First-principles data

orthorhombic Zn₅Au₄Y₂ in Fmmm was studied in r²SCAN, where its energy above hull equals 24 meV/atom, its cohesive energy equals 3.21 eV/atom, its states at Fermi level equals 0.27 per eV per atom, its unenhanced Sommerfeld coefficient equals 6.9 mJ/(mol K²), its density equals 10.37 g/cm³ and its formation energy with spin-orbit coupling equals -0.569 eV/atom.
Within r²SCAN, orthorhombic InPd₉La₂ in Cmmm is found to have an energy above hull of 19 meV/atom, a cohesive energy of 4.63 eV/atom, a states at Fermi level of 0.45 per eV per atom, an unenhanced Sommerfeld coefficient of 12.8 mJ/(mol K²) and a density of 9.87 g/cm³.
tetragonal Au₂YSi₂ in I4/mmm was studied in r²SCAN, where its lowest optical phonon at the zone centre (negative if imaginary) equals 44.38 cm⁻¹, its mean linear thermal expansion coefficient at 300 K equals 13.91 10⁻⁶/K, its mean Grüneisen parameter at 300 K equals 2.509, its heat capacity at constant pressure at 300 K equals 120.05 J/(mol K) and its entropy at 298.15 K equals 187.80 J/(mol K).
tetragonal Ru₂Si₃ in P4̄c2 was studied in r²SCAN, where its vibrational entropy (50 K) equals 7.0 J/(mol K), its vibrational entropy (100 K) equals 28.5 J/(mol K), its vibrational entropy (200 K) equals 77.5 J/(mol K), its vibrational entropy (298 K) equals 117.5 J/(mol K), its vibrational entropy (600 K) equals 197.0 J/(mol K) and its vibrational entropy (1000 K) equals 259.0 J/(mol K).
Within r²SCAN, Ta2FePt in P4/mmm is found to have an energy above hull of 111 meV/atom, a cohesive energy of 6.86 eV/atom, a states at Fermi level of 0.54 per eV per atom, an unenhanced Sommerfeld coefficient of 5.12 mJ/(mol K²), a density of 16.65 g/cm³ and a formation energy with spin-orbit coupling of -0.292 eV/atom.
orthorhombic Sn₂MgY₃ in Immm was studied in PET-OMat, harmonic, on a structure that the potential relaxed and DFT didn't, where its ratio of the lowest phonon gap's upper edge to its lower (1 if there is no gap) by a learned potential equals 1.1, its zero-point energy by a learned potential equals 23.6 meV per atom and its vibrational entropy at 298 K by a learned potential equals 236.4 J/(mol K).
Sr3Y2UP6 in C2/m was studied in r²SCAN+rVV10, where its vibrational entropy (50 K) equals 31 J/(mol K), its vibrational entropy (100 K) equals 114 J/(mol K), its vibrational entropy (200 K) equals 266 J/(mol K), its vibrational entropy (298 K) equals 373 J/(mol K), its vibrational entropy (600 K) equals 574 J/(mol K) and its vibrational entropy (1000 K) equals 725 J/(mol K).
Within PBEsol, MgPbP2 in I-42d is found to have a lowest optical phonon at the zone centre (negative if imaginary) of 55.63 cm⁻¹, a mean linear thermal expansion coefficient at 300 K of 3.120 10⁻⁶/K, a mean Grüneisen parameter at 300 K of 0.349, a heat capacity at constant pressure at 300 K of 90.28 J/(mol K) and an entropy at 298.15 K of 129.16 J/(mol K).
Within r²SCAN, tetragonal PtGd₂BaO₅ in P4/mbm is found to have an isochoric heat capacity (50 K) of 49.5 J/(mol K), an isochoric heat capacity (100 K) of 107.1 J/(mol K), an isochoric heat capacity (200 K) of 163.8 J/(mol K), an isochoric heat capacity (298 K) of 189.0 J/(mol K), an isochoric heat capacity (600 K) of 213.3 J/(mol K) and an isochoric heat capacity (1000 K) of 220.5 J/(mol K).
Within PBEsol+DMFT, a (001)-oriented monoclinic CuNi₂ surface in C2/c (10.1 Å film) is found to have an electronic heat capacity coefficient γ of 60.27 mJ/(mol K²).
Within r²SCAN+rVV10, Cu2HgSnTe3S in Cm is found to have a vibrational entropy (50 K) of 68.0 J/(mol K), a vibrational entropy (100 K) of 151.2 J/(mol K), a vibrational entropy (200 K) of 268.0 J/(mol K), a vibrational entropy (298 K) of 343.2 J/(mol K), a vibrational entropy (600 K) of 479.2 J/(mol K) and a vibrational entropy (1000 K) of 580.8 J/(mol K).
monoclinic U₂PaTl₃Te₆ in C2/m was studied in r²SCAN+rVV10, where its cohesive energy equals 4.22 eV/atom, its states at Fermi level equals 0.26 per eV per atom, its unenhanced Sommerfeld coefficient equals 7.4 mJ/(mol K²), its density equals 8.31 g/cm³ and its formation energy with spin-orbit coupling equals -0.753 eV/atom.
monoclinic FeCoSr₄N₄ in P2₁/m was studied in PET-OMat, harmonic, at constant volume, on a structure that the potential relaxed and DFT didn't, where its harmonic heat capacity at 298 K by a learned potential equals 215 J/(mol K).
Within PBEsol+DMFT, orthorhombic Tl₂WMoO₈ in Immm is found to have an electronic heat capacity coefficient γ of 17.42 mJ/(mol K²).
Within PBEsol+DMFT, tetragonal Co₅Ru₄ in I4/mmm is found to have an electronic heat capacity coefficient γ of 54.315 mJ/(mol K²).
As measured, Cd3As2 (P42/nmc) has a density of 6.25 g/cm³ (D5_9). alpha″-Cd₃As₂ in P4₂/nmc was studied in r²SCAN+rVV10, where its energy above hull equals 0.0 meV/atom, its cohesive energy equals 2.17 eV/atom, its states at Fermi level equals 0.003 per eV per atom, its unenhanced Sommerfeld coefficient equals 0.040 mJ/(mol K²) and its density equals 6.33 g/cm³.